NiLuGe [Pnma] was studied in r2SCAN meta-GGA, where its shear modulus equals 70.1 GPa, its Young's modulus of elasticity equals 177 GPa, its negative ratio of transverse to axial strain equals 0.26, its ρ_calc equals 10.2 g cm⁻³, its bulk modulus B equals 124 GPa and its universal anisotropic index equals 0.18. Within r2SCAN+rVV10 shifted to the HSE06 gap, C20H12ClO2PS [P-1] is found to have a threshold energy for direct absorption of 1 per micrometer of 3.49 eV, a calculated optical absorption onset relative to Eg of 0.04 eV, a threshold energy for direct absorption of 10 per micrometer of 3.74 eV, a direct absorption coefficient at 589 nm of 0.00 per μm and an ideal solar cell efficiency for a 0.5 μm thick absorber with direct absorption only of 1.3 %. Ni4SrGe6 [I-42m] was studied in r2SCAN meta-GGA, where its density of states at the Fermi level equals 0.47 per eV per atom. Within r2SCAN meta-GGA, a neutral P-site vacancy (v_P) in anti-post-perovskite V3PN (phosphorus chemical potential at its upper limit) is found to have a formation enthalpy of 2.6 eV. Within r2SCAN meta-GGA, InNiIO6 [P4_2nm] is found to have an I 5p electron count per atom (filled states) of 1.5, a mean energy of the filled iodine 5p states measured from the valence band edge of -7.06 eV, an O 2p electron count per atom (filled states) of 4.9 and a mean energy of the filled oxygen 2p states measured from the valence band edge of -3.25 eV. Interstitial H in AgMg2InSe4 [Cm] (in the growth that favours it most) was studied in r2SCAN+rVV10 with HSE06 band edges (remark: further charges may be stable), where its formation energy at the VBM for charge state +1 equals 0.68 eV and its formation energy at the VBM for charge state -1 equals 2.81 eV. AlCuNiTi [P-6m2] was studied in HISS, where its V/N equals 13 A^3/atom. Within r2SCAN meta-GGA, Al5Fe2Zr [Cmme] is found to have an EFG tensor eigenvalue Vzz for Zr of -0.71 ×10²¹ V/m², an electric field gradient asymmetry η at the zirconium nucleus of 0.56, a Zr quadrupolar coupling constant CQ (absolute value) of 3.01 MHz, a highest ν_NQR(Zr) of 0.857 MHz, an EFG tensor eigenvalue Vzz for Fe of -1.26 ×10²¹ V/m² and an electric field gradient asymmetry η at the iron nucleus of 0.30.